Calculated properties

r2SCAN+U gives Ca3Cr2O8 (calcium chromium oxide) (C2, monoclinic) a hole effective mass along a of 5.7 m0, a hole effective mass along the b axis of 7.9 m0 and an effective hole mass along the ab-plane normal of 23 m0.
r2SCAN meta-GGA predicts that RbBiF4 (rubidium bismuth fluoride) (Pmmn, orthorhombic) has a hole effective mass along a of 1.8 m0 and a hole effective mass along the b axis of 3.6 m0.
r2SCAN meta-GGA gives Rb2TlZrOF5 (I4mm) a hole effective mass mh* in the (001) plane of 7.7 m0 and a mh* along c of 0.37 m0.
r2SCAN+rVV10 predicts that CsAgBiCl6 (C2) has a hole effective mass along the b axis of 14 m0 and a hole eff. mass (2° from bc-plane normal) of 17 m0.